| Crystal | Space group | Theory | Mean bond length between the Tl site and its 12 nearest neighbours [angstrom] |
|---|---|---|---|
| monoclinic PtPdTl | C2/m, monoclinic | DFT (r2SCAN) | 2.936 |